First-principles data

## calcium platinum silicide CaPtSi₃ [I4mm, No. 107]
DFT (PBEsol) results
clean-limit coherence length: 757 nm
electron–phonon coupling constant times mean square phonon energy: 337 meV²
clean-limit London penetration depth: 50 nm
logarithmically averaged phonon energy ħω_log: 20.0 meV